DFT results

Task: estimate the DFT (r2SCAN) result for a La dopant on a Hf site next to a La dopant on a Hf site (La(Hf)–La(Hf)) in o-hafnium oxide (Pca2_1, #29).
Answer: (0/-2) transition level above the valence band 0.20 eV

Q: What does hybrid DFT (HSE06) give for a P vacancy next to a Cd dopant on an In site (V(P)–Cd(In)) in ZB indium phosphide (remark: at or just beyond a band edge in HSE06)?
A: The (0/-1) acceptor level above the valence band is 1.44 eV and the (0/-1) acceptor level below the conduction band is -0.09 eV.

Task: estimate the hybrid DFT (HSE06) result for a Ho dopant on a Ba site (Ho(Ba)) in Ruddlesden–Popper Sn2Ba3O7 (Wyckoff position 4e at (0, 0, 0.19)) (remark: 4f levels left out).
Answer: (+1/0) donor level above the valence band 3.52 eV and (+1/0) donor level below the conduction band 0.02 eV

Task: estimate the r2SCAN+rVV10 with HSE06 band edges result for a Mn dopant on an In site (Mn(In)) in InCdPS (R3m, #160) (remark: further charges may be stable).
Answer: (0/-1) acceptor level above the valence band 0.70 eV and (0/-1) acceptor level below the conduction band 0.88 eV

Q: What does r2SCAN+rVV10 with HSE06 band edges give for a Rh vacancy (V(Rh)) in RhSF (P3m1, #156)?
A: The (-1/-2) double acceptor level above the valence band is 1.95 eV and the (-1/-2) double acceptor level below the conduction band is 0.10 eV.

Task: estimate the hybrid DFT (HSE06) result for the H interstitial (H(i)) in 2H-tungsten diselenide (P6_3/mmc, #194).
Answer: (+1/0) donor level above the valence band 1.18 eV and (+1/0) donor level below the conduction band 0.27 eV

Q: What does r2SCAN with HSE06 band edges give for a P dopant on a N site (P(N)) in disilicon dinitride oxide (Cmc2_1, #36) (remark: further charges may be stable)?
A: The (+1/0) donor level above the valence band is 0.92 eV, the (+1/0) donor level below the conduction band is 5.69 eV, the (0/-2) transition level above the valence band is 5.79 eV and the (0/-2) transition level below the conduction band is 0.82 eV.

Task: estimate the r2SCAN with HSE06 band edges result for Ga on the Cd site (Ga(Cd)) in Ga4CdAs4Se (R3m, #160).
Answer: (+1/0) donor level above the valence band 1.11 eV and (+1/0) donor level below the conduction band 0.00 eV

Q: What does DD-RSH-CAM give for an O vacancy (V(O)) in calcium pyrotantalate (C2/m, #12) (crystallographic site 4i, (x, y, z) = (0.43, 0, 0.71))?
A: The (+2/+1) double donor level above the valence band is 4.71 eV, the (+2/+1) double donor level below the conduction band is 3.67 eV, the (+1/0) donor level above the valence band is 5.33 eV, the (+1/0) donor level below the conduction band is 3.05 eV, the (0/-1) acceptor level above the valence band is 6.99 eV and the (0/-1) acceptor level below the conduction band is 1.39 eV.

Task: estimate the hybrid DFT (HSE06) result for an O vacancy (V(O)) in wolframite-type magnesium tungstate (P2/c, #13) (at (x, y, z) = (0.28, 0.39, 0.06), Wyckoff 4g) (remark: further charges may be stable).
Answer: (+2/+1) double donor level above the valence band 3.14 eV, (+2/+1) double donor level below the conduction band 1.71 eV, (+1/0) donor level above the valence band 3.60 eV and (+1/0) donor level below the conduction band 1.25 eV

Q: What does DFT (r2SCAN) give for F on O's site next to P on Si's site in ZrSiO4 (I41/amd) (remark: some electrons of F_O–P_Si(-4) may be the host's own)?
A: The (0/-4) transition level above the valence band is 5.13 eV.

Q: What does hybrid DFT (HSE06) give for a Sn dopant on an In site (Sn(In)) in In4CdAs4S (R3m, #160) (Wyckoff position 3a (0, 0, 0.6))?
A: The (+1/0) donor level above the valence band is 0.47 eV and the (+1/0) donor level below the conduction band is 0.00 eV.

Q: What does DD-RSH-CAM give for the Pd interstitial (Pd(i)) in wurtzite aluminum nitride (P6_3mc, #186)?
A: The (+4/+3) transition level above the valence band is 0.21 eV, the (+4/+3) transition level below the conduction band is 6.26 eV, the (+3/+2) triple donor level above the valence band is 0.62 eV, the (+3/+2) triple donor level below the conduction band is 5.85 eV, the (+2/+1) double donor level above the valence band is 1.93 eV and the (+2/+1) double donor level below the conduction band is 4.54 eV.

Q: What does r2SCAN+rVV10 with HSE06 band edges give for an I dopant on a Te site (I(Te)) in MgBaTe2 (Pnma, #62) (4c (0.13, 0.25, 0.75))?
A: The (+1/0) donor level above the valence band is 1.93 eV and the (+1/0) donor level below the conduction band is 0.02 eV.

Task: estimate the DD-RSH-CAM result for Ge on the Sn site (Ge(Sn)) in ordered Sn0.5Ge0.5O2 (Cmmm, #65).
Answer: (+1/0) donor level above the valence band 1.70 eV and (+1/0) donor level below the conduction band 2.57 eV

Task: estimate the r2SCAN+rVV10 with HSE06 band edges result for a N dopant on a Te site (N(Te)) in In2Ba4Te2Se5 (P4/mbm, #127).
Answer: (+1/0) donor level above the valence band 0.25 eV, (+1/0) donor level below the conduction band 2.42 eV, (0/-1) acceptor level above the valence band 1.16 eV and (0/-1) acceptor level below the conduction band 1.50 eV

Q: What does DD-RSH-CAM give for a Se vacancy (V(Se)) in ordered Mg0.5Zn0.5Se (Pna2_1, #33) (Wyckoff position 4a (0.09, 0.13, 0.38))?
A: The (+2/0) transition level above the valence band is 2.25 eV, the (+2/0) transition level below the conduction band is 1.66 eV, the (0/-1) acceptor level above the valence band is 3.61 eV, the (0/-1) acceptor level below the conduction band is 0.31 eV, the (-1/-2) double acceptor level above the valence band is 3.72 eV and the (-1/-2) double acceptor level below the conduction band is 0.19 eV.

Task: estimate the r2SCAN with HSE06 band edges result for a Cu vacancy (V(Cu)) in BeCu2SiS4 (I-42m, #121).
Answer: (0/-1) acceptor level above the valence band 0.15 eV and (0/-1) acceptor level below the conduction band 2.56 eV

Q: What does hybrid DFT (HSE06) give for a Mo dopant on a Nb site (Mo(Nb)) in Nb2O14S3 (Pna2_1, #33) (Wyckoff position 4a (0.06, 0.12, 0))?
A: The (+1/0) donor level above the valence band is 1.88 eV, the (+1/0) donor level below the conduction band is 2.87 eV, the (0/-1) acceptor level above the valence band is 4.42 eV and the (0/-1) acceptor level below the conduction band is 0.33 eV.

Task: estimate the r2SCAN+rVV10 with HSE06 band edges result for interstitial H in CuInGeSe4 (I-4).
Answer: (+1/-1) transition level above the valence band 1.17 eV and (+1/-1) transition level below the conduction band 0.56 eV

Q: What does r2SCAN with HSE06 band edges give for S on Ga's site in monoclinic Ga2S3 (Cc) (site 4a at 0 0.07 0) (remark: further charges may be stable)?
A: The (0/-1) acceptor level above the valence band is 1.01 eV, the (0/-1) acceptor level below the conduction band is 1.94 eV, the (-1/-3) transition level above the valence band is 2.08 eV and the (-1/-3) transition level below the conduction band is 0.86 eV.

Q: What does hybrid DFT (HSE06) give for the H interstitial (H(i)) in InGeSe (R-3m, #166)?
A: The (+1/-1) transition level above the valence band is 0.57 eV and the (+1/-1) transition level below the conduction band is 0.18 eV.

Q: What does PBE0 give for the H interstitial next to a N dopant on an O site (H(i)–N(O)) in m-zirconia?
A: The (+2/0) transition level above the valence band is 2.12 eV and the (0/-2) transition level above the valence band is 4.86 eV.

Q: What does r2SCAN+rVV10 with HSE06 band edges give for Li on Cd's site in AgCd2GaSe4 (I-42m)?
A: The (0/-1) acceptor level above the valence band is 0.07 eV and the (0/-1) acceptor level below the conduction band is 1.38 eV.

Task: estimate the r2SCAN with HSE06 band edges result for S on the Hg site (S(Hg)) in ZnHg2S3 (Cmc2_1, #36) (remark: further charges may be stable).
Answer: (+2/+1) double donor level above the valence band 0.23 eV, (+2/+1) double donor level below the conduction band 1.03 eV, (+1/0) donor level above the valence band 0.55 eV and (+1/0) donor level below the conduction band 0.71 eV

Task: estimate the r2SCAN with HSE06 band edges result for a Ti interstitial (Ti(i)) in rhombohedral barium titanate (R3m, #160) (remark: further charges may be stable).
Answer: (+4/+3) transition level above the valence band 2.26 eV, (+3/+2) triple donor level above the valence band 3.65 eV and (+3/+2) triple donor level below the conduction band 0.31 eV

Q: What does hybrid DFT (HSE06) give for Zr on Y's site in Cs3Y(PO4)2 (P21) (site 2a at 0.16 0.15 0.66)?
A: The (+1/0) donor level above the valence band is 5.21 eV, the (+1/0) donor level below the conduction band is 1.05 eV, the (0/-1) acceptor level above the valence band is 6.23 eV and the (0/-1) acceptor level below the conduction band is 0.02 eV.

Task: estimate the hybrid DFT (HSE06) result for a Ta dopant on a Hf site (Ta(Hf)) in 1T-hafnium disulfide (P-3m1, #164) (remark: further charges may be stable).
Answer: (+1/0) donor level above the valence band 1.30 eV and (+1/0) donor level below the conduction band 0.56 eV

Task: estimate the hybrid DFT (HSE06) result for N on Se's site in Zn2TeSe (Cm) (site 2a at 0.18 0 0.05).
Answer: (0/-1) acceptor level above the valence band 0.05 eV and (0/-1) acceptor level below the conduction band 2.05 eV

Q: What does hybrid DFT (HSE06) give for an O vacancy next to a N dopant on an O site (V(O)–N(O)) in B1 magnesium oxide (remark: N_O–v_O(+5) may not be converged)?
A: The (+5/+2) transition level above the valence band is 0.12 eV and the (+5/+2) transition level below the conduction band is 6.42 eV.

Task: estimate the hybrid DFT (HSE06) result for Cl on O's site in strontianite (SrCO3) (Pnma) (site 4c at 0.1 0.25 0.59) (remark: further charges may be stable).
Answer: (+1/-1) transition level above the valence band 3.44 eV and (+1/-1) transition level below the conduction band 3.01 eV

Q: What does r2SCAN+rVV10 with HSE06 band edges give for Sb on Al's site in Ga3AlSb4 (P-43m)?
A: The (+2/+1) double donor level above the valence band is 0.41 eV, the (+2/+1) double donor level below the conduction band is 0.65 eV, the (+1/0) donor level above the valence band is 0.75 eV and the (+1/0) donor level below the conduction band is 0.31 eV.